## PtS2 in P63mc, on the lattice of PbS2
SCAN results
mean electron effective mass: 0.43 m_e

## La2SnO2Se3 in Pnma
r²SCAN results
mean electron effective mass: 0.49 m_e

## AgK5O2Po in P4/mmm
AK13 results
mean electron effective mass: 1.11 m_e

## Li2Sr2STeF2 in P4mm
GLLB-SC results
mean electron effective mass: 0.50 m_e

## B4P2AsSb in P3m1
LMBJ results
mean electron effective mass: 0.39 m_e

## NpAc2Rb3Se6 in C2/m
r2SCAN+rVV10 results
mean electron effective mass: 0.62 m_e

## MgCd6Te7 in R3m
r²SCAN results
mean electron effective mass: 0.11 m_e

## CuICl in P-1
r2SCAN+rVV10 results
mean electron effective mass: 1.40 m_e

## SnKCsF6 in P312
TASK results
mean electron effective mass: 1.19 m_e

## lead fluoroberyllate in I4_1/amd
r²SCAN results
mean electron effective mass: 1.70 m_e

## Ti2CaBaO6 in Amm2, -3% isotropic strain within the (010) plane
GGA-PBEsol results
remark: doubtful: the result may have an error that comes from the set-up or the analysis
mean electron effective mass: 0.73 m_e

## In2MgRbCl5 in Immm
r2SCAN+rVV10 results
mean electron effective mass: 1.30 m_e

## InRhTiMg in F-43m
MS1 results
mean electron effective mass: 1.21 m_e

## Ca2Fe(BO3)2 in P-1
r2SCAN+U results
mean electron effective mass: 15.00 m_e

## PdZnBr6 in C2/m
r2SCAN+rVV10 results
mean electron effective mass: 0.38 m_e

## Tm2PrTl3Se6 in C2/m
r2SCAN+rVV10 results
mean electron effective mass: 0.79 m_e

## Al2NiGeO6 in R3
r2SCAN+U results
mean electron effective mass: 14.00 m_e

## C3H10CdNO7P in Cc
r2SCAN+rVV10 results
mean electron effective mass: 1.30 m_e

## Bi2Ca2Sr2S in I4/mmm
TASK results
mean electron effective mass: 0.31 m_e

## Mg2KRb2F7 in I4/mmm
r²SCAN results
mean electron effective mass: 0.60 m_e

## Sr6AsP2Cl3 in C2/m
r2SCAN+rVV10 results
mean electron effective mass: 0.46 m_e

## CrMnKCl5 in C2/c
r2SCAN+U+rVV10 results
mean electron effective mass: 3.50 m_e

## MnGaF5 in Immm
r2SCAN+U results
mean electron effective mass: 0.51 m_e

## MoV2TiO6 in R3
LDA+U results
remark: doubtful
mean electron effective mass: 5.18 m_e